According to DFT (r2SCAN), MgHf2Zr (space group P4/mmm, tetragonal) has a density of states at the Fermi level with spin-orbit coupling of 0.94 per eV per atom and a cohesive energy with SOC of 4.76 eV per atom.